Q: What does DFT-r2SCAN give for Cs<sub>2</sub>U<sub>3</sub>HfO<sub>12</sub> (R-3m, no. 166)?
A: The cell volume V (hexagonal axes, Z = 3) is 1008 Å³.

Task: estimate the optB88-vdW result for Re<sub>4</sub>Si<sub>7</sub> (Cm, no. 8).
Answer: cell volume V (44 atoms) 619.1 Å³ and volume per atom 14.07 Å³

Task: estimate the DFT-r2SCAN result for Ti<sub>2</sub>Ge<sub>3</sub>Si (C222<sub>1</sub>, no. 20).
Answer: cell volume V 368.4 Å³ and number of formula units Z 4

Task: estimate the DFT-PBEsol result for La<sub>3</sub>Zn<sub>2</sub>Sn (P4/mmm, no. 123).
Answer: cell volume V 159.0 Å³, number of atoms in the cell 6 and volume per atom 26.49 Å³

Q: What does optB86b-vdW give for Sr<sub>2</sub>Ir<sub>2</sub>InSi (P4mm, no. 99)?
A: The cell volume V (6 atoms) is 143.3 Å³.

Q: What does DFT-PBE give for Pb<sub>3</sub>SSe<sub>2</sub> (Immm, no. 71)?
A: The cell volume V (Z = 2) is 348.8 Å³.

Task: estimate the PET-OMat-S (machine-learned potential) result for Cd<sub>3</sub>PCl<sub>3</sub> (Pm, no. 6).
Answer: cell volume V 226.4 Å³, number of atoms in the cell 7 and volume per atom 32.35 Å³

Task: estimate the r2SCAN+rVV10 result for CsTaS<sub>3</sub> (Cmc2<sub>1</sub>, no. 36).
Answer: cell volume V 557.4 Å³ and number of atoms in the cell 20

Q: What does SCAN give for pyrite-type SiN<sub>2</sub>?
A: The cell volume V is 87.37 Å³ and the number of formula units Z is 4.

Q: What does DFT-r2SCAN give for Al2W3N6 (Cm)?
A: The cell volume V is 218.9 Å³ and the number of atoms in the cell is 22.

Q: What does PET-OMAD-S (machine-learned potential) give for In<sub>2</sub>Ga<sub>2</sub>As<sub>3</sub>P (C2, no. 5)?
A: The cell volume V is 393.7 Å³ and the number of formula units Z is 2.

Task: estimate the DFT (LDA) result for Mo2Ge3 (I4/mmm).
Answer: cell volume V 146.3 Å³, number of atoms in the cell 10 and volume per atom 14.63 Å³